Calculations on InTiO3 (space group P63/mcm) with r2SCAN+U yield a calculated energy gap of 2.51 eV.
Calculations on YRu2Zn2B (space group P4/mmm) with r2SCAN meta-GGA yield a color coordinate L* of 74, a CIELAB a* (+ red, − green) of -2, a b* coordinate in CIELAB colour space of 2 and a C* value in CIELAB color space of 3.
With r2SCAN meta-GGA, we obtain for Rh3In2Sn (space group P-3m1) a density of states at the Fermi level of 0.67 per eV per atom.
Calculations on Co5Ru (space group Amm2) with r2SCAN meta-GGA yield a μ0M of 1.62 T and a spin polarisation at the Fermi level of -48 %.
With r2SCAN meta-GGA, we obtain for Sc3CdN (210) (space group Pm-3m) a work function φ of 3.00 eV.
Calculations on Tl2NpPu2S6 (space group C2/m) with r2SCAN+rVV10 yield an electron effective mass in a direction tilted 2 degrees from the a axis of 4.0 mₑ, an effective mass of electrons along the crystallographic b axis of 4.8 mₑ and an electron effective mass at 2° from c* of 49 mₑ.
With r2SCAN+U, we obtain for perovskite KCuF3 (space group I4/mcm) a 3p orbital population per K atom (occupied states) of 6.0, a normalized first moment of the occupied K 3p projected density of states about the VBM of -10.80 eV, a 3d orbital population per Cu atom (occupied states) of 9.1, a normalized first moment of the occupied Cu 3d projected density of states about the VBM of -2.82 eV, a 2p orbital population per F atom (occupied states) of 5.8 and a normalized first moment of the occupied F 2p projected density of states about the VBM of -2.81 eV.
Calculations on Sr3AlAs3 (space group Cmce) with DD-r2SCANH with spin-orbit coupling yield a calculated energy gap of 1.84 eV.